Computed values

r2SCAN+U ΔSCF, scaled to measurement run on Ca3Li4Si2N6 (C2/c, monoclinic) finished: estimated position of the lowest-energy 4f–5d absorption of trivalent cerium = 1.57 eV
PET-OMat-S (machine-learned potential) run on ε-SnAg3 (Pmmn, orthorhombic), biaxial ε∥ = -2%, (100) plane finished: ΔE vs. the undeformed cell = 3.583 meV atom⁻¹, average in-plane normal stress (+ tensile, − compressive) = -1.681 GPa